First-principles data

Calculations on Tl6I5Cl (C2/m) with r²SCAN+rVV10 yield an E above hull of 29 meV per atom, a cohesive energy of 2.67 eV per atom, a mass density of 6.55 g cm⁻³ and a heat of formation with spin-orbit effects included of -0.692 eV per atom.